DFT results

DFT (r2SCAN) gives Nb4FeBe [P4/mcc] a total spin moment of 0.00 μB per formula unit. DFT (r2SCAN) gives Hf2MoAl3 [No. 194] (remark: the magnetic order is undecided) a total spin moment of 0.00 μB per formula unit. DFT (r2SCAN) predicts that Ca2DyTaO6 [Pc] (remark: 4f moments left out) has a total spin moment of 0.00 μB per formula unit. r2SCAN+rVV10 predicts that CuIn2Se2S2 [No. 5] has a total spin moment of 0.6 μB per formula unit. DFT (PBE) predicts that RbMn4S4Cl [No. 65] has a total spin moment of 0.00 μB per formula unit. DFT (r2SCAN) predicts that Sc2CoNi2Si5 [No. 72] has a total spin moment of 0.00 μB per formula unit. PBEsol+SOC predicts that PrSCl [P4/nmm] (remark: another spin order may be lower) has a total spin moment of 1.95 μB per formula unit. DFT (r2SCAN) predicts that Ag4Mg2F9 [No. 15] has a total spin moment of 1.00 μB per formula unit. LAK predicts that MnFePdPt5 [No. 38] (remark: another spin order may be lower) has a total spin moment of 10.05 μB per formula unit. DFT (PBEsol) gives CaVS3 [Cmc21] (remark: another spin order may be lower) a total spin moment of 0.55 μB per formula unit. DFT (r2SCAN) predicts that Au2Ta21C7S28 [No. 146] has a total spin moment of 0.00 μB per formula unit. DFT (r2SCAN) predicts that Ni3AgCu4 [Pmm2] (remark: another spin order may be lower) has a total spin moment of 1.00 μB per formula unit. PBE+U predicts that AgNiMnO4 [No. 74] (remark: another spin order may be lower) has a total spin moment of 4.00 μB per formula unit. r2SCAN+U gives Li2MnF4 [No. 91] (remark: the magnetic order is undecided) a total spin moment of 5.00 μB per formula unit. TM predicts that Ni2Co4PdPt [No. 6] (remark: another spin order may be lower) has a total spin moment of 8.90 μB per formula unit. TPSS gives BaRhWO6 [P312] (remark: another spin order may be lower) a total spin moment of 1.00 μB per formula unit. r2SCAN+U gives Ho8Cr7O28(SO4) [No. 23] (remark: 4f moments left out) a total spin moment of 8.00 μB per formula unit. r2SCAN+rVV10 gives Cs4In3AlSi2P8 [C2] a total spin moment of 0.00 μB per formula unit. DFT (r2SCAN) predicts that Ca5ZnTi6O18 [No. 143] has a total spin moment of 0.00 μB per formula unit. DFT (r2SCAN) predicts that Mn2CoN [No. 187] (remark: doubtful: the run may have ended in a false, metastable or unconverged electronic or spin state; another spin order may be lower) has a total spin moment of 3.76 μB per formula unit. hybrid DFT (HSE06) gives MnS (manganese sulfide) [No. 186] (remark: not the ground state) a total spin moment of 5.0 μB per formula unit. DFT (r2SCAN) gives Fe5Zn3Cr4O16 [No. 21] (remark: another spin order may be lower) a total spin moment of 4.03 μB per formula unit. DFT (r2SCAN) gives BaYO(BO3) [P-6m2] a total spin moment of 0.00 μB per formula unit. r2SCANh predicts that FePO4 (iron phosphate) [No. 82] has a total spin moment of 0.00 μB per formula unit.